First-principles data

According to DFT (r2SCAN), La2Rh3CuSi4 in P-4m2 has a (ρλ)_max (worst transport axis) of 30.9 ×10⁻¹⁶ Ω m².
At the r²SCAN+rVV10 level, La$_{4}$GeBi$_{2}$ in I$\bar{4}$2d, #122 shows a (ρλ)_max (worst transport axis) of 61.9 ×10⁻¹⁶ Ω m² and a charge-current spin polarization P$_{j}$ of 28 %.
At the DFT (r2SCAN) level, ordered Hf$_{0.125}$Zr$_{0.625}$Ti$_{0.25}$ in Immm, #71 shows a (ρλ)_max (worst transport axis) of 20.6 ×10⁻¹⁶ Ω m².
At the DFT (r2SCAN) level, Zr$_{8}$Rh$_{3}$Ag in P4/mmm, #123 shows a (ρλ)_max (worst transport axis) of 42.9 ×10⁻¹⁶ Ω m².
At the DFT (r2SCAN) level, Ba2ZnSn7 in P-4m2 shows a (ρλ)_max (worst transport axis) of 150 ×10⁻¹⁶ Ω m².
According to DFT (r2SCAN), Li$_{2}$AgNpS$_{4}$ in P2/m, #10 has a (ρλ)_max (worst transport axis) of 91.0 ×10⁻¹⁶ Ω m² and a charge-current spin polarization P$_{j}$ of 76 %.
According to DFT (r2SCAN), La$_{2}$Pd$_{5}$Pt$_{5}$ in Pmmm, #47 has a (ρλ)_max (worst transport axis) of 18.3 ×10⁻¹⁶ Ω m².
At the DFT (r2SCAN) level, Y$_{6}$SiP$_{2}$S$_{3}$ in C2/m, #12 shows a (ρλ)_max (worst transport axis) of 24.0 ×10⁻¹⁶ Ω m².
At the DFT (r2SCAN) level, La$_{4}$ScMg$_{5}$ in P4/mmm, #123 shows a (ρλ)_max (worst transport axis) of 89.9 ×10⁻¹⁶ Ω m².
At the DFT (r2SCAN) level, SrCaCu4Al2 in P-6m2 shows a (ρλ)_max (worst transport axis) of 41.3 ×10⁻¹⁶ Ω m².
According to DFT (r2SCAN), Pd$_{2}$IrTe$_{2}$ in Ibam, #72 has a (ρλ)_max (worst transport axis) of 26.1 ×10⁻¹⁶ Ω m².
At the DFT (r2SCAN) level, Zr4Ti2Zn3C3 in C2/c shows a (ρλ)_max (worst transport axis) of 48.6 ×10⁻¹⁶ Ω m².
At the DFT (r2SCAN) level, TaRu$_{7}$ in P$\bar{6}$m2, #187 shows a (ρλ)_max (worst transport axis) of 8.38 ×10⁻¹⁶ Ω m².
According to DFT (r2SCAN), Sr$_{2}$PdAu$_{2}$ in C2/m, #12 has a (ρλ)_max (worst transport axis) of 37.8 ×10⁻¹⁶ Ω m².
At the DFT (r2SCAN) level, Th$_{3}$Pt in Cmcm, #63 shows a (ρλ)_max (worst transport axis) of 16.8 ×10⁻¹⁶ Ω m².
At the DFT (r2SCAN) level, Rh$_{2}$CdGa in P4/mmm, #123 shows a (ρλ)_max (worst transport axis) of 17.2 ×10⁻¹⁶ Ω m².
According to DFT (r2SCAN), Ca$_{4}$Cu$_{2}$Ga$_{3}$ in C2/m, #12 has a (ρλ)_max (worst transport axis) of 28.8 ×10⁻¹⁶ Ω m².
At the DFT (r2SCAN) level, ScCu$_{8}$ in I4/mmm, #139 shows a (ρλ)_max (worst transport axis) of 13.7 ×10⁻¹⁶ Ω m².
At the DFT (r2SCAN) level, PdCu3Au3 in R-3 shows a (ρλ)_max (worst transport axis) of 10.3 ×10⁻¹⁶ Ω m².
At the DFT (r2SCAN) level, Ti4Fe in I4/mmm shows a (ρλ)_max (worst transport axis) of 32.4 ×10⁻¹⁶ Ω m².
At the DFT (r2SCAN) level, Na$_{3}$U$_{2}$NpN$_{6}$ in C2/m, #12 shows a (ρλ)_max (worst transport axis) of 400 ×10⁻¹⁶ Ω m² and a charge-current spin polarization P$_{j}$ of 100 %.
According to DFT (r2SCAN), Sr$_{2}$Pt$_{4}$GeSi$_{3}$ in P$\bar{4}$m2, #115 has a (ρλ)_max (worst transport axis) of 48.9 ×10⁻¹⁶ Ω m².
According to DFT (r2SCAN), ordered RhGe$_{0.25}$Si$_{0.75}$ in Pm, #6 has a (ρλ)_max (worst transport axis) of 90.3 ×10⁻¹⁶ Ω m².
According to DFT (r2SCAN), Ba$_{2}$AuSn in P2$_{1}$/m, #11 has a (ρλ)_max (worst transport axis) of 74.6 ×10⁻¹⁶ Ω m².
According to DFT (r2SCAN), Hf$_{3}$Mn$_{2}$Co in Pmmm, #47 has a (ρλ)_max (worst transport axis) of 23.9 ×10⁻¹⁶ Ω m² and a charge-current spin polarization P$_{j}$ of 18 %.
According to DFT (r2SCAN), monoclinic Bi2IrMg8 in C2/m, #12 has a (ρλ)_max (worst transport axis) of 29.6 ×10⁻¹⁶ Ω m².
At the DFT (r2SCAN) level, Ba$_{3}$Sr$_{2}$Mg$_{3}$ in Immm, #71 shows a (ρλ)_max (worst transport axis) of 64.7 ×10⁻¹⁶ Ω m² and a charge-current spin polarization P$_{j}$ of 7 %.
According to DFT (r2SCAN), Sc3Pt4Ge4 in Immm has a (ρλ)_max (worst transport axis) of 40.4 ×10⁻¹⁶ Ω m².
According to DFT (r2SCAN), V2Ir9Pt in P4/mmm has a (ρλ)_max (worst transport axis) of 16.3 ×10⁻¹⁶ Ω m².
At the DFT (r2SCAN) level, Fe4NiIr in P21/m shows a (ρλ)_max (worst transport axis) of 17.3 ×10⁻¹⁶ Ω m² and a charge-current spin polarization P$_{j}$ of 49 %.
At the DFT (r2SCAN) level, YCuSi in P6$_{3}$/mmc, #194 shows a (ρλ)_max (worst transport axis) of 33.7 ×10⁻¹⁶ Ω m².
According to DFT (r2SCAN), Y3PtAl5 in P-62m has a (ρλ)_max (worst transport axis) of 30.6 ×10⁻¹⁶ Ω m².